Computed values

C10H5BrCl2N2 (space group P2_1, no. 4) by r2SCAN+rVV10 => incompressibility 13 GPa
CoRuSi (space group P4/nmm, no. 129) by r2SCAN (remark: doubtful) => incompressibility 224 GPa